r²SCAN+rVV10 gives LiPdBi (F-43m) a unit-cell volume of 249.6 Å³, a number of atoms in the cell of 12 and a volume per atom of 20.80 Å³.
DFT-r2SCAN gives CaPt3P (No. 99) a unit-cell volume of 87.36 Å³ and a number of formula units Z of 1.
PBEsol+D3(BJ) gives RbNaMg2Sb2 (P4mm) a unit-cell volume of 174.7 Å³ and a number of formula units Z of 1.
DFT-r2SCAN gives SrW2O7 (P-1) a unit-cell volume of 1158 Å³ and a number of atoms in the cell of 80.
PBE+D3(BJ) predicts that WRe3S3Se5 (No. 6) has a unit-cell volume of 225.2 Å³ and a number of atoms in the cell of 12.
MACE-MPA-0 (machine-learned potential) predicts that Li2PbNb2O7 (I4/mmm) has a unit-cell volume (24 atoms) of 299.0 Å³.
PET-OMAD-S (machine-learned potential) gives SiC3 (No. 115) a unit-cell volume (Z = 1) of 31.69 Å³.
DFT-HSE06 predicts that PbHfO3 (No. 108) has a unit-cell volume (20 atoms) of 283.0 Å³ and a volume per atom of 14.15 Å³.
AM05 predicts that La2Cu3Si (No. 25) has a unit-cell volume (6 atoms) of 123.1 Å³.
r²SCAN+rVV10 predicts that Cs2Te2S (P21) has a unit-cell volume (Z = 2) of 403.9 Å³ and a volume per atom of 40.39 Å³.
DFT-r2SCAN gives NaCa3Gd4Ti3Ta4NbO28 (P2/m) a unit-cell volume of 550.0 Å³, a number of formula units Z of 1 and a volume per atom of 12.50 Å³.
SevenNet-l3i5 (machine-learned potential) predicts that CuTa3O8 (Pmmn) has a unit-cell volume of 328.9 Å³ and a number of atoms in the cell of 24.
SOGGA11 gives ordered Hg0.75Zn0.25S (No. 38) a unit-cell volume (16 atoms) of 427.5 Å³.
PET-OMat-S (machine-learned potential) gives bcc Na a unit-cell volume (2 atoms) of 73.87 Å³.
DFT-r2SCAN predicts that NiPt8Au2 (No. 12) has a unit-cell volume of 338.4 Å³ and a number of formula units Z of 2.
DFT-HSE06 predicts that MnIn2 (No. 123) has a unit-cell volume of 72.23 Å³, a number of formula units Z of 1 and a volume per atom of 24.08 Å³.